Computed values

Formula	Space group	Case	Functional	Remark	Result
La2Ru3Sn5	Ibam, orthorhombic	recoil-free γ-ray resonance absorption by ruthenium-99	DFT (r2SCAN)	-	mean isomer shift δ with respect to metallic ruthenium -0.59 mm/s
Mn4Ni5PdCu2	I4mm	-	N12	doubtful: it includes the strain energy of another functional's geometry	ΔH_mix relative to Mn2Pd3Cu (P4/mmm) and Mn2Ni3Cu (P4/mmm) 19.09 meV per atom
CrITe	Pmmn, orthorhombic	-	r2SCAN+rVV10	-	net spin moment 1.01 μB/atom
Cd3O4Zn	P-43m, cubic	-	DFT (r2SCAN)	-	Cd RMS displacement per axis at 0 K 0.043 Å; Zn RMS displacement per axis at 0 K 0.045 Å; O RMS displacement per axis at 0 K 0.058 Å
NbGe2 (niobium digermanide)	P6422, hexagonal	-	DFT (r2SCAN)	-	dω/dP of the highest-frequency phonon 2.8 cm-1/GPa; Grüneisen parameter of the highest-frequency mode 1.65; lowest mode Grüneisen parameter γ_i, excluding modes below 50 cm-1 0.7; incompressibility 153 GPa
Fr2NaCoH6	P-3m1	-	DFT (r2SCAN)	-	atomic volume 18.6 Å^3/atom
AgPd2Y3	P4/mmm, tetragonal	-	DFT (r2SCAN)	-	compression modulus 87 GPa
Pd3Sn4	C2/m, monoclinic	-	DFT (r2SCAN)	-	unit cell dimension a 12.73 Å; lattice parameter b 4.237 Å; c-axis length 5.530 Å; volumetric mass density 9.117 g cm⁻³; mean distance to the closest neighbouring atom 2.714 Å; ∠(a, c) of the conventional cell 104.2 deg
As7Ga2In5	R3m, rhombohedral	-	PET-OMAD-S (machine-learned potential)	-	compression modulus 54 GPa
CNNaO	R3m, rhombohedral	+2.4% equibiaxial strain in (0001)	GW (G0W0 from PBE)	-	computed minimum vertical band gap 7.826 eV
MgRb2SiTe4	I-42m, tetragonal	-	BLYP	without LO-TO splitting	highest Γ-point phonon frequency 324 cm⁻¹
AlNi2Sc	Fm-3m, cubic	-	DFT (r2SCAN)	-	shear modulus of elasticity 68 GPa; Young's modulus E 176 GPa
Bi2CoO6Sn	C2/c, monoclinic	-	r2SCAN+U+rVV10	-	volumetric mass density 8.74 g cm⁻³; E_hull (compound itself excluded from the hull) 31 meV per atom
Ba2PtZn6	P-3m1, trigonal	-	DFT (r2SCAN)	-	real relative permittivity (n² − k²) at 633 nm -8.2; imaginary part of the dielectric constant at a wavelength of 633 nm 16
Li3MnSe6Ti2	P-1, triclinic	-	DFT (r2SCAN)	-	mean Bader basin volume V_Bader of Li 3.8 Å3; mean Bader basin volume V_Bader of Mn 11.9 Å3; mean Bader basin volume V_Bader of Ti 10.2 Å3; mean Bader basin volume V_Bader of Se 31.3 Å3
BiBrCaS2	C2/m, monoclinic	+2% equibiaxial strain in (010)	RS-DDH+SOC	-	computed band gap 2.62 eV
Ca2Pt6Si	C2/m, monoclinic	-	DFT (r2SCAN)	-	elastic tensor component C44 30.5 GPa; elastic tensor component C55 51.9 GPa; elastic tensor component C66 82.9 GPa; elastic tensor component C15 9.1 GPa; elastic tensor component C25 -0.3 GPa; elastic tensor component C35 8.5 GPa
LiAlSe2 (lithium aluminum selenide)	P-4m2, tetragonal	-	r2SCAN+rVV10	-	wavenumber of the lowest-lying optical phonon at the Brillouin zone centre (negative if imaginary) 131.3 cm⁻¹
HgSnF6	P-1	-	DFT (r2SCAN)	-	volumetric mass density 6.72 g cm⁻³; E_hull (compound itself excluded from the hull) 12 meV per atom; cohesive energy 3.41 eV/atom
CaCl6CsDy	P312, trigonal	-	r2SCAN+rVV10 shifted to the HSE06 gap	4f levels left out	absorption threshold for vertical transitions at α = 1 μm⁻¹ 7.06 eV; computed optical absorption onset relative to E_g 0.06 eV; absorption threshold for vertical transitions at α = 10 μm⁻¹ 7.16 eV; direct absorption coefficient at 589 nm 0.00 per μm; η_max of an ideal 0.5 μm thick solar cell (direct transitions only) 0.0 %
CuInS2(103) deposited on AlGa3N4(010) [wurtzite (11-20)]	-	-	r2SCAN+rVV10	-	work of separation W_sep 1.15 J m⁻²; shortest interfacial contact distance 1.90 Å; interfacial dipole shift 0.819 eV
Ga2HgSe2	R-3m, rhombohedral	-	hybrid DFT (HSE06)	-	computed smallest direct gap 1.70 eV
Au3GeSr2	R-3m, rhombohedral	-	HISS	-	wavenumber of the lowest-lying optical phonon at the Brillouin zone centre (negative if imaginary) 27.60 cm⁻¹
CrMo8W2	C2/m, monoclinic	(100) surface plane, 7.6 Å slab	HSE12	doubtful: it includes the strain energy of another functional's geometry	surface energy γ 4.10 J m⁻²
YMg3Cu	Cmmm	-	DFT (r2SCAN)	-	mean Bader basin volume V_Bader of Y 21.2 Å3; mean Bader basin volume V_Bader of Mg 14.7 Å3; mean Bader basin volume V_Bader of Cu 42.0 Å3
Ba12Pt5Ag	C2/m	-	r2SCAN+rVV10	-	atomic volume 45.4 Å^3/atom
Ba3Ca3SSe5	Cm, monoclinic	-	DFT (PBEsol)	-	formation energy per atom -2.04 eV/atom
Tl2PbSnF6	P1	-	r2SCAN shifted to the HSE06 gap	-	absorption threshold for vertical transitions at α = 1 μm⁻¹ 4.22 eV; computed optical absorption onset relative to E_g 0.40 eV; absorption threshold for vertical transitions at α = 10 μm⁻¹ 4.52 eV; direct absorption coefficient at 589 nm 0.00 per μm; η_max of an ideal 0.5 μm thick solar cell (direct transitions only) 0.0 %
As2KO7Y	C2, monoclinic	-	r2SCAN shifted to the HSE06 gap	-	absorption threshold for vertical transitions at α = 1 μm⁻¹ 6.08 eV; computed optical absorption onset relative to E_g 0.23 eV; absorption threshold for vertical transitions at α = 10 μm⁻¹ 6.82 eV; direct absorption coefficient at 589 nm 0.00 per μm; η_max of an ideal 0.5 μm thick solar cell (direct transitions only) 0.0 %
InSSb	C2/m, monoclinic	hydrogen interstitial (H_i), in the growth regime where the defect forms most readily	r2SCAN+rVV10 with HSE06 band edges	-	ΔE_f(q = +1) with the Fermi energy at the VBM 1.11 eV; ΔE_f(q = 0) with the Fermi energy at the VBM 2.14 eV; ΔE_f(q = -1) with the Fermi energy at the VBM 2.71 eV
Au2Sr5	C2/c, monoclinic	-	DFT (r2SCAN)	-	average Bader charge of Sr 1.01 e; average Bader charge of Au -2.52 e
AuInSn	P42/mmc, tetragonal	-	DFT (r2SCAN)	-	N(E) within ~0.2 eV of E_F 0.319 states/eV per atom; intraband plasma frequency ω_p (isotropic average) 6.543 eV; intraband plasma energy for polarisation parallel to the basal plane 6.646 eV; c-axis Drude plasma frequency 6.332 eV; direction-averaged resistivity scaling figure of merit (ρ_0λ) 13.19 10⁻¹⁶ Ω m²; ρλ perpendicular to the c-axis 12.82 10⁻¹⁶ Ω m²